Q: What does PBEsol give for hexagonal CuLi₂NaS₂ [P-6m2]?
A: The cell volume is 90.87 Å³ and the number of atoms in the cell is 6.

Q: What does MS-B86bl give for rhombohedral AlNaS₂ [R-3m]?
A: The cell volume (hexagonal axes, Z = 3) is 221.0 Å³.

Task: estimate the MACE-MPA-0 (machine-learned potential) result for tetragonal Ni₄PdIrGe₄Si₂ [I4mm].
Answer: cell volume 335.8 Å³ and number of formula units Z 2

Task: estimate the r2SCAN result for cubic Ni₃ScH [Pm-3m].
Answer: cell volume 51.20 Å³, number of formula units Z 1 and volume per atom 10.24 Å³

Task: estimate the mBEEF result for rhombohedral WMoLu₂N₆ [R3].
Answer: cell volume (hexagonal axes, 30 atoms) 366.8 Å³

Task: estimate the SevenNet-0 (machine-learned potential) result for tetragonal YOCl [P4/nmm].
Answer: cell volume (Z = 2) 104.2 Å³ and volume per atom 17.37 Å³

Q: What does MACE-MPA-0 (machine-learned potential) give for monoclinic Zn₅CaO₆ [Cm]?
A: The cell volume is 317.7 Å³, the number of formula units Z is 2 and the volume per atom is 13.24 Å³.

Q: What does HISS give for trigonal ZnCo₈Nb₃ [P3m1] (remark: doubtful: it relaxed to a cell whose proportions differ from the given one's by over 8%)?
A: The cell volume (Z = 1) is 162.9 Å³.

Q: What does r2SCAN+rVV10 give for rhombohedral AuNa₃S₂ [R-3c]?
A: The cell volume (hexagonal axes) is 816.8 Å³ and the number of atoms in the cell is 36.

Q: What does r2SCAN give for Mg3TiNi8Ga3Ge [Pm-3m]?
A: The cell volume (Z = 1) is 200.0 Å³.

Task: estimate the r2SCAN result for hexagonal In₃Rh₂Ti₃ [P-62m].
Answer: cell volume 140.7 Å³ and number of formula units Z 1

Q: What does LDA give for ZrN [F-43m]?
A: The cell volume (Z = 4) is 117.3 Å³.

Task: estimate the MACE-MPA-0 (machine-learned potential) result for As3O4I [P4/mmm].
Answer: cell volume 118.5 Å³ and number of atoms in the cell 8

Q: What does GFN1-xTB (tight binding) give for Al5P3As2 [R3m]?
A: The cell volume (hexagonal axes) is 643.7 Å³ and the number of formula units Z is 3.

Q: What does PBE give for monoclinic GaInO₃?
A: The cell volume (Z = 4) is 257.5 Å³ and the volume per atom is 12.87 Å³.

Task: estimate the MACE-MPA-0 (machine-learned potential) result for rhombohedral AlBiO₃ [R3c].
Answer: cell volume (hexagonal axes, Z = 6) 348.5 Å³ and volume per atom 11.62 Å³